Computed values

NiBa2 (P63mc, hexagonal)
functional: r2SCAN+rVV10
energy above hull: 111 meV/atom
cohesive energy: 3.01 eV/atom
states at Fermi level: 0.45 per eV per atom
unenhanced Sommerfeld coefficient: 3.18 mJ/(mol K²)
density: 4.44 g/cm³

IrRhB (P21/m, monoclinic)
functional: DFT (r2SCAN)
energy above hull: 17 meV/atom
cohesive energy: 6.53 eV/atom
states at Fermi level: 0.57 per eV per atom
unenhanced Sommerfeld coefficient: 4.02 mJ/(mol K²)
density: 14.35 g/cm³
formation energy with spin-orbit coupling: -0.265 eV/atom

Sn3ZnSr2 (Cm, monoclinic)
functional: DFT (r2SCAN)
energy above hull: 50 meV/atom
cohesive energy: 3.04 eV/atom
states at Fermi level: 0.27 per eV per atom
unenhanced Sommerfeld coefficient: 3.78 mJ/(mol K²)
density: 5.41 g/cm³
formation energy with spin-orbit coupling: -0.563 eV/atom

Au2CuCa5 (Pbam, orthorhombic)
functional: DFT (r2SCAN)
energy above hull: 66 meV/atom
cohesive energy: 3.09 eV/atom
states at Fermi level: 0.53 per eV per atom
unenhanced Sommerfeld coefficient: 10.08 mJ/(mol K²)
density: 4.89 g/cm³
formation energy with spin-orbit coupling: -0.456 eV/atom

La3Ru2Ge7 (Cmmm)
functional: DFT (r2SCAN)
energy above hull: 59 meV/atom
cohesive energy: 4.96 eV/atom
states at Fermi level: 0.41 per eV per atom
unenhanced Sommerfeld coefficient: 11.8 mJ/(mol K²)
density: 7.34 g/cm³

PdYBaSe3 (P21/m, monoclinic)
functional: r2SCAN+rVV10
energy above hull: 54 meV/atom
cohesive energy: 4.96 eV/atom
states at Fermi level: 0.23 per eV per atom
unenhanced Sommerfeld coefficient: 3.30 mJ/(mol K²)
density: 5.79 g/cm³

PtFeMg2O6 (R3, rhombohedral)
functional: r2SCAN+U
energy above hull: 59 meV/atom
states at Fermi level: 0.36 per eV per atom
unenhanced Sommerfeld coefficient: 8.6 mJ/(mol K²)
density: 6.28 g/cm³
formation energy with spin-orbit coupling: -1.847 eV/atom

TaW (C2/m)
functional: DFT (r2SCAN)
energy above hull: 32 meV/atom
cohesive energy: 8.04 eV/atom
states at Fermi level: 0.64 per eV per atom
unenhanced Sommerfeld coefficient: 3.04 mJ/(mol K²)
density: 17.99 g/cm³
formation energy with spin-orbit coupling: -0.072 eV/atom